Computed values

crystal, space group, method, remark, result
Hf4Ta4MnFe7, P-43m, r2SCAN+SOC, another spin order may be lower, total magnetic moment 3.40 μB per formula unit
Rb2Gd2TeS3, P3m1, r2SCAN+rVV10, -, total magnetic moment 0.00 μB per formula unit
MoReS2Se2, P-6m2, DFT-r2SCAN, another spin order may be lower, total magnetic moment per formula unit 0.68 μB
Hf₃Cd₂Tl₂S₉, C2/m, r2SCAN+rVV10, -, net moment per formula unit 0.00 μB